Calculated properties

* cesium calcium tribromide (#63): r2SCAN+D3(BJ) volume of the conventional unit cell (Z = 4) 704.5 Å³
* GeBi2S4 (#119): PET-OMat-S (machine-learned potential) unit cell volume 351.6 Å³, number of atoms in the cell 14
* Pb2Sb2Te5 (P-3m1): r2SCAN+rVV10 unit cell volume 301.8 Å³, number of formula units Z 1
* (C6H10N2)(ClO4)2 (#2): r2SCAN+rVV10 volume of the unit cell 266.3 Å³, number of atoms in the cell 28